Simulation summary

BaMgB2O5 (C2) by HSE06 => calculated least direct gap 6.52 eV, calculated band gap with spin-orbit coupling 6.16 eV
CsNb(PO$_4$)$_2$ (C2/m, #12) by GW (G₀W₀@r²SCAN) => calculated least direct gap 5.48 eV, quasiparticle weight at valence top 0.76, quasiparticle weight at conduction bottom 0.78, calculated band gap with spin-orbit coupling 5.39 eV, calculated least direct gap with spin-orbit coupling 5.46 eV
Rb2MnTeO6 (P-31c) by HSE06 => calculated least direct gap 3.89 eV, calculated band gap with spin-orbit coupling 3.87 eV
beta-Li$_3$AsO$_4$ by r2SCAN => calculated least direct gap 5.36 eV